DFT results

1. trigonal TlSmSnBr6 in P312: r2SCAN+rVV10 nearest neighbours (Sm–Br) 2.86 Å, nearest neighbours (Sn–Br) 2.96 Å, nearest neighbours (Tl–Br) 3.27 Å
2. monoclinic hafnium dioxide in P2_1/c, (Vac_Hf + H_i) complex: DFT (r2SCAN) (remark: v_Hf(-4) may not be converged) binding energy (positive if they attract) (v_Hf(-4) + H_i(+1) → v_Hf–H_i(-3)) 2.57 eV
3. Zr8C3ON4 in R-3m: DFT (r2SCAN) resistivity times mean free path along worst axis 14.8 ×10⁻¹⁶ Ω m²
4. cubic potassium chlorostannate: BLYP (remark: doubtful) hole mass (harmonic mean over directions) 1.801 m_e
5. Ni3Si(111)/Ta2O5(100) interface: r2SCAN+rVV10 (remark: this method failed a lab check: work of separation) work of separation 0.96 J/m²
6. Mn3Fe in Pmmm: DFT (r2SCAN) energy of the cheapest swap of two unlike atoms 0.38 eV
7. Cu2BeSiS4 in I-42m, (102) surface, ending in Cu2BeSiS4 over Cu2BeSiS4: DFT (r2SCAN) empty surface states below conduction bottom 1.22 eV, tensile surface stress averaged over directions 0.6 N/m
8. monoclinic Cu2NiO2 in C2/c: r2SCAN+U volume 13 Å³/atom